Calculations on orthorhombic GdLiO<sub>2</sub> (Pnma) with a learned potential, harmonic, on a structure that the potential relaxed and DFT didn't yield a ratio of the lowest phonon gap's upper edge to its lower (1 if there is no gap) by a learned potential of 1, a zero-point energy by a learned potential of 60.7 meV per atom and a vibrational entropy at 298 K by a learned potential of 82.0 J/(mol K). With a learned potential, harmonic, on a structure that the potential relaxed and DFT didn't, we obtain for orthorhombic AlCoSi (Pnma) a ratio of the lowest phonon gap's upper edge to its lower (1 if there is no gap) by a learned potential of 1.03, a zero-point energy by a learned potential of 53.4 meV per atom and a vibrational entropy at 298 K by a learned potential of 62.4 J/(mol K). Calculations on monoclinic RhSi<sub>3</sub>As<sub>3</sub> (Cm) (element: Si) with a learned potential, harmonic, on a structure that the potential relaxed and DFT didn't yield a ratio of the lowest phonon gap's upper edge to its lower (1 if there is no gap) by a learned potential of 1.27, a zero-point energy by a learned potential of 49.0 meV per atom, a vibrational entropy at 298 K by a learned potential of 167.3 J/(mol K), a mean frequency of Si's vibrations by a learned potential of 347 cm⁻¹ and a root-mean-square displacement of Si along one axis at 298 K by a learned potential of 0.072 Å. With a learned potential, harmonic, on a structure that the potential relaxed and DFT didn't, we obtain for orthorhombic SnMoTi (Pnma) (element: Sn) a ratio of the lowest phonon gap's upper edge to its lower (1 if there is no gap) by a learned potential of 1, a zero-point energy by a learned potential of 33.2 meV per atom, a vibrational entropy at 298 K by a learned potential of 93.6 J/(mol K), a mean frequency of Sn's vibrations by a learned potential of 150 cm⁻¹ and a root-mean-square displacement of Sn along one axis at 298 K by a learned potential of 0.070 Å. Calculations on orthorhombic Ba<sub>3</sub>KGe<sub>4</sub> (Pmm2) with a learned potential, harmonic, on a structure that the potential relaxed and DFT didn't yield a ratio of the lowest phonon gap's upper edge to its lower (1 if there is no gap) by a learned potential of 1.16, a zero-point energy by a learned potential of 19.9 meV per atom and a vibrational entropy at 298 K by a learned potential of 350.4 J/(mol K). With a learned potential, harmonic, on a structure that the potential relaxed and DFT didn't, we obtain for RbLa2CuTeSe3 (Cmcm) (element: Cu) a ratio of the lowest phonon gap's upper edge to its lower (1 if there is no gap) by a learned potential of 1, a zero-point energy by a learned potential of 20.7 meV per atom, a vibrational entropy at 298 K by a learned potential of 348.0 J/(mol K), a mean frequency of Cu's vibrations by a learned potential of 99 cm⁻¹ and a root-mean-square displacement of Cu along one axis at 298 K by a learned potential of 0.137 Å. With PET-MAD, harmonic (on a structure that the potential relaxed and DFT didn't), we obtain for monoclinic bismuth monoiodide (BiI) (P2<sub>1</sub>/m) a ratio of the lowest phonon gap's upper edge to its lower (1 if there is no gap) by a learned potential of 1, a zero-point energy by a learned potential of 12.8 meV per atom, a vibrational entropy at 298 K by a learned potential of 113.4 J/(mol K) and a harmonic heat capacity at 298 K by a learned potential of 49.4 J/(mol K). Measurements on BiI (C2/m) find a standard entropy of 29.5 cal/(mol K) (298 K). With a learned potential, harmonic, on a structure that the potential relaxed and DFT didn't, we obtain for orthorhombic GaAsH<sub>2</sub>Br<sub>2</sub> (C222<sub>1</sub>) a ratio of the lowest phonon gap's upper edge to its lower (1 if there is no gap) by a learned potential of 1.59, a zero-point energy by a learned potential of 87.6 meV per atom and a vibrational entropy at 298 K by a learned potential of 201.6 J/(mol K). Calculations on tetragonal TaLiH<sub>4</sub> (P4/mmm) (element: H) with PET-MAD, harmonic, on a structure that the potential relaxed and DFT didn't yield a ratio of the lowest phonon gap's upper edge to its lower (1 if there is no gap) by a learned potential of 1.33, a zero-point energy by a learned potential of 166.1 meV per atom, a vibrational entropy at 298 K by a learned potential of 60.0 J/(mol K), a mean frequency of H's vibrations by a learned potential of 1229 cm⁻¹, a mean force constant of H by a learned potential of 94 N/m and a root-mean-square displacement of H along one axis at 0 K by a learned potential of 0.1218 Å. Calculations on orthorhombic ZnBa<sub>2</sub>As<sub>2</sub> (Ibam) (element: Ba) with PET-OMAD, harmonic (on a structure that the potential relaxed and DFT didn't) yield a ratio of the lowest phonon gap's upper edge to its lower (1 if there is no gap) by a learned potential of 1.17, a zero-point energy by a learned potential of 19.9 meV per atom, a vibrational entropy at 298 K by a learned potential of 221.0 J/(mol K), a harmonic heat capacity at 298 K by a learned potential of 121.5 J/(mol K), a mean frequency of Ba's vibrations by a learned potential of 77 cm⁻¹ and a root-mean-square displacement of Ba along one axis at 298 K by a learned potential of 0.117 Å. With a learned potential, harmonic, on a structure that the potential relaxed and DFT didn't, we obtain for tetragonal ordered K<sub>0.25</sub>Na<sub>0.75</sub>AlSiO<sub>4</sub> (I-4) a ratio of the lowest phonon gap's upper edge to its lower (1 if there is no gap) by a learned potential of 1.04, a zero-point energy by a learned potential of 87.9 meV per atom and a vibrational entropy at 298 K by a learned potential of 121.1 J/(mol K). With a learned potential, harmonic, on a structure that the potential relaxed and DFT didn't, we obtain for orthorhombic sodium tetrafluoroaluminate (NaAlF4) (Pnma) a ratio of the lowest phonon gap's upper edge to its lower (1 if there is no gap) by a learned potential of 1, a zero-point energy by a learned potential of 61.3 meV per atom and a vibrational entropy at 298 K by a learned potential of 130.2 J/(mol K). Calculations on cubic OsMgLaH<sub>6</sub> (F-43m) (element: H) with PET-MAD, harmonic (on a structure that the potential relaxed and DFT didn't) yield a ratio of the lowest phonon gap's upper edge to its lower (1 if there is no gap) by a learned potential of 1.08, a zero-point energy by a learned potential of 140.3 meV per atom, a vibrational entropy at 298 K by a learned potential of 143.1 J/(mol K), a harmonic heat capacity at 298 K by a learned potential of 115.2 J/(mol K), a mean frequency of H's vibrations by a learned potential of 1066 cm⁻¹ and a root-mean-square displacement of H along one axis at 298 K by a learned potential of 0.175 Å. With a learned potential, harmonic, on a structure that the potential relaxed and DFT didn't, we obtain for trigonal BiPbTlF<sub>6</sub> (P3) a ratio of the lowest phonon gap's upper edge to its lower (1 if there is no gap) by a learned potential of 1, a zero-point energy by a learned potential of 32.4 meV per atom and a vibrational entropy at 298 K by a learned potential of 325.8 J/(mol K). Calculations on tetragonal TaTiH<sub>4</sub> (I4<sub>1</sub>/amd) (element: H) with PET-MAD, harmonic, on a structure that the potential relaxed and DFT didn't yield a ratio of the lowest phonon gap's upper edge to its lower (1 if there is no gap) by a learned potential of 4.48, a zero-point energy by a learned potential of 165.2 meV per atom, a vibrational entropy at 298 K by a learned potential of 75.0 J/(mol K), a mean frequency of H's vibrations by a learned potential of 1253 cm⁻¹ and a mean force constant of H by a learned potential of 94 N/m. Calculations on tetragonal U<sub>2</sub>MgO<sub>2</sub>Te<sub>2</sub> (P-4m2) with PET-OMat, harmonic (on a structure that the potential relaxed and DFT didn't) yield a ratio of the lowest phonon gap's upper edge to its lower (1 if there is no gap) by a learned potential of 1.31, a zero-point energy by a learned potential of 30.9 meV per atom, a vibrational entropy at 298 K by a learned potential of 258.3 J/(mol K) and a harmonic heat capacity at 298 K by a learned potential of 162.4 J/(mol K).